CaCdVO4 (Cm)
functional: LDA
remark: another spin order may be lower
magnetic moment: 1.00 μB/formula unit

Tl2Sb2TeSeS2 (P-1)
functional: vdW-DF-cx
magnetic moment: 0.00 μB/formula unit

alpha-GaF3
functional: r²SCAN+rVV10
net magnetic moment: 0.00 μB/formula unit

Y2PdIn (Fm-3m)
functional: r2SCAN
magnetic moment: 0.00 μB per formula unit

FeCo3Cu2 (P2/m)
functional: PBEsol
remark: another spin order may be lower
net moment per formula unit: 7.32 μB

PuSi (Pnma)
functional: r2SCAN
net magnetic moment: 5.91 μB/formula unit

spinel MnGa2O4
functional: PBE
remark: not the ground state
M_tot: 5.00 μB per formula unit

GdRu2 (P6_3/mmc)
functional: r²SCANh
total spin moment per formula unit: 5.98 μB

KRb3Ni2O4 (Amm2)
functional: HSE06
remark: another spin order may be lower
magnetic moment per formula unit: 4.0 μB

MgZrMn2Ge2 (P4mm)
functional: r2SCAN
M_tot: 0.00 μB per formula unit

AcSBr (R-3m)
functional: r²SCAN+rVV10
net moment per formula unit: 0.00 μB

TiV8W3 (P3m1)
functional: r2SCAN
total spin moment per formula unit: 0.00 μB

Li2MgZr2Cd (P3m1)
functional: r2SCAN
total magnetic moment: 0.00 μB per formula unit

Cs8LaIr7O24 (R-3m)
functional: r2SCAN
M_tot: 0.00 μB per formula unit

LiReO4 (R-3m)
functional: PBE
net magnetic moment: 0.00 μB per formula unit

Bi2Co2Al2O9 (Pbam)
functional: PBE+U
magnetic moment: 0.00 μB/formula unit

InTiF4 (P-43m)
functional: PBEsol
remark: another spin order may be lower
net magnetisation per formula unit: 1.00 μ_B

Ca2Ga3Ge (P3m1)
functional: r²SCAN+rVV10
net magnetic moment: 0.00 μB/formula unit

UV2O6 (C2/m)
functional: HSE06
remark: another spin order may be lower
magnetic moment: 4.00 μB/formula unit

Ta2WMo3 (P-3m1)
functional: r2SCAN
M_tot: 0.00 μB per formula unit

L12 Fe3Ga
functional: LDA (VWN)
total magnetic moment: 6.82 μB/formula unit

CoIn4 (Im-3m)
functional: PBEsol+SOC
magnetic moment: 0.94 μB/formula unit

YSc7V8O32 (I-42m)
functional: HSE06
net magnetic moment: 0.00 μB per formula unit

Ba2TeSe2 (I4/mmm)
functional: r²SCAN+rVV10
net moment per formula unit: 0.00 μB

AgPtAuO2 (P2/m)
functional: r2SCAN
remark: the magnetic order is undecided
net magnetic moment: 0.1 μB/formula unit

Rb2TaMnF6 (Fm-3m)
functional: HSE06
remark: doubtful: a reported test of magnetic order or of stability may not show what is said of it; another spin order may be lower
net moment per formula unit: 2.0 μB

RbMnF4 (P4/mmm)
functional: r²SCAN+U
total spin moment: 0.00 μB per formula unit

MoH2 (P6_3mc)
functional: r2SCAN
net moment per formula unit: 0.00 μB

orthorhombic NdNiO3
functional: r2SCAN
remark: 4f moments left out
magnetic moment: 1.0 μB/formula unit

YPt2Si (Pnma)
functional: PBE
magnetic moment: 0.00 μB per formula unit

K4CaU3O12 (Im-3m)
functional: PBE
magnetic moment per formula unit: 0.00 μB

Pb(AsF6)F3 (C2/c)
functional: optB86b-vdW
total magnetic moment: 0.00 μB/formula unit